DFT results

compound & space group & method & net magnetic moment [μB per formula unit] \\
\hline
Hf15AuC8N8 & No. 1 & DFT-r2SCAN & 0.00 \\